Calculated properties

- rhombohedral Hf₄EuLa₃O₁₄ (space group R3̄m, #166): r2SCAN shifted to the HSE06 gap direct absorption onset at α = 1 μm⁻¹ 3.01 eV, calculated E_onset − E_g 0.07 eV, direct absorption onset at α = 10 μm⁻¹ 7.71 eV, optical absorption coefficient for vertical transitions at a wavelength of 589 nm 0.00 per μm, maximum theoretical PV efficiency for a 0.5-micrometer-thick absorber (direct absorption only) 3.4 %
- hexagonal GaAgZr (space group P6̄2m, #189): r2SCAN EFG V_zz (Zr) -4.18 ×10²¹ V/m², η_Q(Zr) 0.95, Zr quadrupolar coupling constant C_Q (absolute value) 17.8 MHz, maximum zirconium nuclear quadrupole resonance (NQR) frequency 4.74 MHz, EFG V_zz (Ag) -1.75 ×10²¹ V/m², η_Q(Ag) 0.55
- orthorhombic ZnPd₄Ti₅ (space group Pmmm, #47): r2SCAN formation energy -0.48 eV per atom
- monoclinic BaNi₃P₄O₁₄ (space group P2₁/c, #14): HSE06 calculated VBM–CBM gap 5.38 eV